First-principles data

With OFR2, we obtain for CsCl-type SmRh a unit cell volume of 41.09 Å³ and a number of atoms in the cell of 2.

With DFT (r2SCAN), we obtain for K3Ni4F12 (Im-3m) a unit cell volume (38 atoms) of 487.9 Å³ and a volume per atom of 12.84 Å³.

With DFT-PBEsol, we obtain for Mg5CdIr4Ag2 (I4/mmm) a cell volume V of 378.8 Å³ and a number of formula units Z of 2.

Calculations on LuTe (P-6m2) with DFT-PBEsol yield a unit cell volume (2 atoms) of 53.11 Å³.

With DFT (r2SCAN), we obtain for U2V2O11 (P21/c) a unit-cell volume (Z = 2) of 483.3 Å³ and a volume per atom of 16.11 Å³.

Calculations on SrTiO3 (Imma) with DFT (LDA) yield a volume of the conventional unit cell of 230.4 Å³ and a number of atoms in the cell of 20.

With DFT (r2SCAN), we obtain for InW4O4 (R-3m) a unit cell volume (hexagonal axes, Z = 6) of 850.0 Å³.

Calculations on TlLa3O6 (Cmc21) with hybrid DFT (HSE06) yield a unit cell volume (Z = 4) of 662.4 Å³.

Calculations on AgCu2Al3 (P2/m) with DFT (LDA) yield a volume of the unit cell (6 atoms) of 82.97 Å³.

With DFT (r2SCAN), we obtain for V5P6 (Cmmm) a cell volume V (Z = 2) of 291.0 Å³ and a volume per atom of 13.23 Å³.

With DFT-PBE, we obtain for K3Mo2F9 (R3m) a conventional cell volume (hexagonal axes) of 700.1 Å³ and a number of formula units Z of 3.

With DFT-PBEsol, we obtain for Mg2TeO5 (Cmcm) a unit cell volume (32 atoms) of 393.6 Å³ and a volume per atom of 12.30 Å³.

With DFT (LDA), we obtain for LiFeSSe (P3m1) a volume of the unit cell (Z = 1) of 68.30 Å³.

With GFN1-xTB (tight binding), we obtain for SiSn (P3m1) a cell volume V of 163.4 Å³ and a number of formula units Z of 3.

Calculations on B4As3P (P-43m) with LAK yield a volume of the conventional unit cell (8 atoms) of 107.8 Å³.

Calculations on GeSiS4 (P-42c) with r²SCAN+D4 yield a volume of the conventional unit cell of 259.1 Å³ and a number of atoms in the cell of 12.